Calculated properties

formula & symmetry & method & result \\
\hline
YHf$_4$Mn$_5$ & No. 123 & PET-OMat-S (machine-learned potential) & unit cell volume 166.6 Å³; number of atoms in the cell 10; volume per atom 16.66 Å³ \\
WSnS$_4$ & No. 8 & rVV10 & volume of the conventional unit cell (Z = 2) 262.5 Å³ \\
La2SnTe & Cmcm & r2SCAN meta-GGA & unit-cell volume 534.4 Å³; number of formula units Z 4 \\
In(SeO3)Cl & Pbca & r²SCAN+rVV10 & unit cell volume 800.6 Å³; number of atoms in the cell 48 \\